Crystal, Symmetry, System, Method, Remark, Result
lambda-LaBO3, -, for T = 600 K, r2SCAN meta-GGA, -, lattice thermal conductivity κ_L of an individual 100 nm crystallite along the a axis 1.9 W/(m K); lattice thermal conductivity κ_L of an individual 100 nm crystallite along the b axis 2.0 W/(m K); lattice contribution to the thermal conductivity along c within one grain of size 100 nm 2.0 W/(m K)
TaVO4, P2/c, -, r²SCAN+U, -, magnetization M 0.00 μB/atom
amorphous Si0.51B0.31Al0.18O1.755, -, -, r²SCAN+rVV10, a learned potential made the glass, ion-clamped dielectric constant 2.18; ε_s 3.99
LiPtCl4, C2/c, -, r²SCAN+rVV10, -, number of electrons in occupied 5d states per Pt atom 8.3; Pt 5d-band center vs. VBM (occupied states) -3.20 eV; number of electrons in occupied 3p states per Cl atom 5.4; Cl 3p-band center vs. VBM (occupied states) -3.07 eV
Hf5FeAg4, P4/mmm, -, MACE-MPA-0 (machine-learned potential), -, G_VRH 36.83 GPa; Young's modulus E in the Hill approximation 99.70 GPa; elastic tensor component C11 165.3 GPa; elastic tensor component C12 71.17 GPa; elastic tensor component C13 100.2 GPa; elastic tensor component C33 148.1 GPa
MgGa2Te2Se2, P1, for T = 600 K, r²SCAN+rVV10, -, median mean free path of heat-carrying phonons 40 nm; median phonon group velocity (heat-carrying modes) 1.9 km/s; median relaxation time of heat-carrying phonons 18 ps
amorphous Ge24Se76, -, -, r²SCAN+rVV10, a learned potential made the glass, ion-clamped dielectric constant 6.27; ε_s 8.00
LaCu2Si, P63/mmc, (10-13) surface, r2SCAN meta-GGA, -, E_vac − E_F 3.48 eV
(113)-oriented ZrPt6Sn surface, P4/mmm, -, r²SCAN+rVV10, -, surface energy per unit area 2.10 J m-2
MgMn2O4, Cm, -, r²SCAN+U, -, avg. Bader charge (Mg) 1.75 e; avg. Bader charge (Mn) 1.79 e; avg. Bader charge (O) -1.33 e
YCuMnTe3, Cmcm, -, r²SCAN+rVV10, -, mean phonon frequency 115 1/cm; Debye temperature from the first moment of the phonon density of states 221 K; largest frequency gap in the phonon band structure 0 1/cm; zero-point vibrational energy (ZPVE) 21.4 meV atom⁻¹; heat capacity per unit mass at constant volume and 298 K 0.246 J/(g K)
ZnHfO3, P21, -, r2SCAN meta-GGA, -, calculated smallest direct gap 1.76 eV
stannite-type CuZn2GaS4, -, "vacancy on the S sublattice, at the allowed chemical potentials that minimize its formation energy", r²SCAN with HSE06 band edges, -, E_form (E_F at midgap) 2.21 eV
Ba2Gd(BO3)2Cl, P21/m, -, r2SCAN meta-GGA, -, antiferromagnetic ordering temperature 0.62 K; molecular-field ordering temperature 3.0 K; Curie–Weiss θ -3.8 K; spin wave (SW) bandwidth W_SW 0.19 meV; fastest spin-wave speed 0.075 km/s
FrRbAg2Te2, P-3m1, -, GGA-PBEsol, -, minimum optical phonon frequency ω_min at the Γ point (imaginary modes negative) 34.74 1/cm
BaSr3Zr4O12, Pm, "La substitutional on Zr (site 1 of 2), 1 out of 8", GGA-PBEsol, doubtful, energy of substitution 4.18 eV
SrCoCdGa2, P4/mmm, on the lattice of SrCoZnGa2, r2SCAN meta-GGA, -, spin polarization ratio near the Fermi energy 51.86 %; largest atomic spin magnetic moment 0.822 μ_B
Li4NH, I41/a, free holes, HSE06+SOC, -, (S²σ/τ)_max at T = 300 K 25 ×10¹⁰ W/(m K² s); (S²σ/τ)_max at T = 600 K 38 ×10¹⁰ W/(m K² s); (S²σ/τ)_max at T = 900 K 41 ×10¹⁰ W/(m K² s)
V6AlSn, Pm-3, -, GGA-PBEsol, -, elastic tensor component C44 14.86 GPa; largest atomic spin magnetic moment 0.146 μ_B; Poisson's ratio (Voigt–Reuss–Hill average) 0.435; polycrystalline longitudinal sound velocity 5.539 km/s; v_t (polycrystal) 1.883 km/s; Debye temperature from elastic constants 264.1 K
Zn5S4Te, I-4, -, r2SCAN meta-GGA, -, atomic volume 21.1 Å^3/atom
CeCd3As3, Cmcm, -, r²SCAN+rVV10, -, magnetization M 0.00 μB/atom
Sc4Pt3Ga, R-3m, -, r2SCAN meta-GGA, -, interband contribution to ε_2 at 3 eV 7.3; interband contribution to ε_2 at 5 eV 14
Ra2RhNbO6, Fm-3m, -, r²SCAN shifted to the HSE06 gap, -, "n_∞ 2.38; ion-clamped dielectric constant 5.66; optical constant n at 589 nm 2.48; E_onset (direct absorption, α = 1/μm) 3.01 eV; calculated E_onset − E_g 0.34 eV; E_onset (direct absorption, α = 10/μm) 3.97 eV"
Ga5Bi, Cmmm, -, r2SCAN meta-GGA, -, number of electrons in occupied 4s states per Ga atom 1.3; centroid of the occupied Ga 4s PDOS (E_F = 0) -5.37 eV; number of electrons in occupied 4p states per Ga atom 1.8; centroid of the occupied Ga 4p PDOS (E_F = 0) -3.99 eV; number of electrons in occupied 6s states per Bi atom 1.8; centroid of the occupied Bi 6s PDOS (E_F = 0) -10.54 eV
BeCN2, I-4m2, under uniaxial strain of +2% in the [001] direction, PET-OMat-S (machine-learned potential), -, "minimum optical phonon frequency ω_min at the Γ point (imaginary modes negative) 350.9 1/cm; average lattice thermal conductivity at 300 K 56.52 W/(m K); κ_L (⊥ c, 300 K) 58.38 W/(m K); lattice thermal conductivity in the c direction at 300 K 52.78 W/(m K); lattice thermal conductivity (κ_xx + κ_yy + κ_zz)/3 at 300 K with one isotope per element 56.65 W/(m K)"
YAuGa6, P4/mmm, -, r2SCAN meta-GGA, -, width of the photon-energy range with hyperbolic dispersion 0.00 eV; absorptive part ε_2 of the interband dielectric function averaged from 800 to 2500 nm 61
YMgB, Cmcm, -, r2SCAN meta-GGA, -, avg. Bader charge (Y) 1.42 e; avg. Bader charge (Mg) -0.28 e; avg. Bader charge (B) -1.13 e
Zn3AsP, P21/m, -, r2SCAN meta-GGA, -, number of electrons in occupied 3d states per Zn atom 10; Zn 3d-band center vs. VBM (occupied states) -7.66 eV; number of electrons in occupied 4s states per As atom 1.8; As 4s-band center vs. VBM (occupied states) -11.11 eV; number of electrons in occupied 4p states per As atom 4.7; As 4p-band center vs. VBM (occupied states) -3.00 eV
Cd3SbCl3, Pm, -, r2SCAN meta-GGA, -, v_t (polycrystal) 1.258 km/s; Debye temperature from elastic constants 129.5 K
YScPdPt, F-43m, -, r2SCAN meta-GGA, -, interband contribution to ε_2 at 0.5 eV 64; interband contribution to ε_2 at 0.75 eV 18; interband contribution to ε_2 at 1 eV 11; interband contribution to ε_2 at 1.25 eV 10; interband contribution to ε_2 at 1.5 eV 9.1; interband contribution to ε_2 at 2 eV 8.7
(105)-oriented ThCr2Si2-type SmNi2As2 surface, -, non-spin-polarized, r2SCAN meta-GGA, -, surface energy per unit area 0.87 J m-2
Nb2CuZn, P4/mmm, -, r2SCAN meta-GGA, -, 4d-projected local density of states at the Fermi level per eV per niobium atom 0.90; 3d-projected local density of states at the Fermi level per eV per copper atom 0.16; 3d-projected local density of states at the Fermi level per eV per zinc atom 0.018